First-principles data

- rhombohedral Hf₃WAl₈ (R3m): r2SCAN energy above hull 92 meV/atom, cohesive energy 4.99 eV/atom, states at Fermi level 0.38 per eV per atom, unenhanced Sommerfeld coefficient 10.7 mJ/(mol K²), density 7.89 g/cm³, formation energy with spin-orbit coupling -0.335 eV/atom